Calculated properties

Within r²SCAN, KAuSn [I4/mmm] is found to have a volume of the conventional unit cell (12 atoms) of 362.3 Å³.